We ran r2SCAN with HSE06 band edges on interstitial H in GeAt4O12 (space group #2) and found that its zero-phonon line for hole capture in charge state 0 is 2.19 eV, its reorganization energy for hole capture by the q = 0 defect is 1.17 eV, its mean phonon energy ħω for hole capture at q = 0 is 48 meV, its Huang–Rhys factor S (lower bound, hole capture, q = 0) is 24.4, its ΔEb (classical, nonradiative hole capture, q = 0) is 0.22 eV and its Eem (radiative h⁺ capture, initial charge 0) is 1.02 eV.
When O-site F in Y2SrO4 (space group #227) is calculated with r2SCAN with HSE06 band edges (remark: further charges may be stable), the zero-phonon line for hole capture in charge state -1 is 5.06 eV, the reorganization energy for hole capture by the q = -1 defect is 0.76 eV, the mean phonon energy ħω for hole capture at q = -1 is 49 meV, the Huang–Rhys factor S (lower bound, hole capture, q = -1) is 15.6, the ΔEb (classical, nonradiative hole capture, q = -1) is 6.12 eV and the Eem (radiative h⁺ capture, initial charge -1) is 4.31 eV.
When a native Sb interstitial in monoclinic AgSbS2 (space group #15) is calculated with r2SCAN with HSE06 band edges (remark: further charges may be stable), the zero-phonon line for hole capture in charge state 0 is 1.16 eV, the reorganization energy for hole capture by the q = 0 defect is 0.44 eV, the mean phonon energy ħω for hole capture at q = 0 is 11 meV, the Huang–Rhys factor S (lower bound, hole capture, q = 0) is 39.5, the ΔEb (classical, nonradiative hole capture, q = 0) is 0.30 eV and the Eem (radiative h⁺ capture, initial charge 0) is 0.73 eV.
When an O-site vacancy in ScCoSm2O6 (space group #14) (site 4e at 0.33 0.03 0.24) is calculated with r2SCAN with HSE06 band edges (remark: further charges may be stable), the zero-phonon energy for electron capture at a centre of charge +2 is 2.55 eV, the Franck–Condon relaxation energy on electron trapping by the +2 charge state is 0.79 eV, the average phonon energy for electron capture in charge state +2 is 65 meV, the lower bound on the electron–phonon coupling strength (Huang–Rhys S) for electron capture at defect charge +2 is 12.2 and the PL band maximum ħω_max for radiative capture of a CBM electron in charge state +2 is 1.76 eV.
We ran r2SCAN with HSE06 band edges on Eu on In's site in In6WO12 (space group R-3) and found that its zero-phonon energy for electron capture at a centre of charge +1 is 2.59 eV, its Franck–Condon relaxation energy on electron trapping by the +1 charge state is 0.56 eV, its average phonon energy for electron capture in charge state +1 is 62 meV, its lower bound on the electron–phonon coupling strength (Huang–Rhys S) for electron capture at defect charge +1 is 9.0 and its PL band maximum ħω_max for radiative capture of a CBM electron in charge state +1 is 2.03 eV.
When a Ti-on-Sc antisite defect in TiSc2CaO6 (space group #146) (site 3a at 0 0 0.22) is calculated with r2SCAN with HSE06 band edges (remark: further charges may be stable), the zero-phonon line for hole capture in charge state 0 is 4.21 eV, the reorganization energy for hole capture by the q = 0 defect is 0.69 eV, the mean phonon energy ħω for hole capture at q = 0 is 76 meV, the Huang–Rhys factor S (lower bound, hole capture, q = 0) is 9.1, the ΔEb (classical, nonradiative hole capture, q = 0) is 4.52 eV and the Eem (radiative h⁺ capture, initial charge 0) is 3.52 eV.
When S on W's site in 2H-WS2 (space group P63/mmc) is calculated with r2SCAN+rVV10 with HSE06 band edges, the zero-phonon line for hole capture in charge state -1 is 0.88 eV, the reorganization energy for hole capture by the q = -1 defect is 0.03 eV, the Eem (radiative h⁺ capture, initial charge -1) is 0.85 eV and the full width at half maximum of the emission band at room temperature for hole capture at charge -1 is 0.09 eV.
When Cu-site Zn in Cu3KTe2 (space group #12) (site 4i at 0.09 0 0.41) is calculated with r2SCAN with HSE06 band edges, the zero-phonon line for hole capture in charge state 0 is 0.73 eV, the reorganization energy for hole capture by the q = 0 defect is 0.23 eV, the mean phonon energy ħω for hole capture at q = 0 is 13 meV, the Huang–Rhys factor S (lower bound, hole capture, q = 0) is 17.7, the ΔEb (classical, nonradiative hole capture, q = 0) is 0.26 eV and the Eem (radiative h⁺ capture, initial charge 0) is 0.50 eV.
When a native O interstitial in ordered Ga1.5Al0.5O3 (space group #2) is calculated with r2SCAN with HSE06 band edges (remark: further charges may be stable), the zero-phonon line for hole capture in charge state -2 is 3.13 eV.
When a native La interstitial in MoLa2O6 (space group #142) is calculated with r2SCAN with HSE06 band edges, the zero-phonon line for hole capture in charge state +2 is 2.53 eV, the reorganization energy for hole capture by the q = +2 defect is 0.41 eV, the mean phonon energy ħω for hole capture at q = +2 is 75 meV, the Huang–Rhys factor S (lower bound, hole capture, q = +2) is 5.6, the ΔEb (classical, nonradiative hole capture, q = +2) is 2.69 eV and the Eem (radiative h⁺ capture, initial charge +2) is 2.11 eV.
When O-site N in ZrCaGeO5 (space group #2) (site 2i at 0.31 0.89 0.63) is calculated with r2SCAN with HSE06 band edges (remark: further charges may be stable), the zero-phonon energy for electron capture at a centre of charge 0 is 3.35 eV, the Franck–Condon relaxation energy on electron trapping by the 0 charge state is 1.52 eV, the average phonon energy for electron capture in charge state 0 is 52 meV, the lower bound on the electron–phonon coupling strength (Huang–Rhys S) for electron capture at defect charge 0 is 29.4, the classical electron capture barrier ΔEb (initial charge 0) is 0.55 eV and the PL band maximum ħω_max for radiative capture of a CBM electron in charge state 0 is 1.83 eV.
When a S-site vacancy in LaOS (space group #64) is calculated with r2SCAN with HSE06 band edges, the zero-phonon line for hole capture in charge state -1 is 1.65 eV and the ΔEb (classical, nonradiative hole capture, q = -1) is 0.01 eV.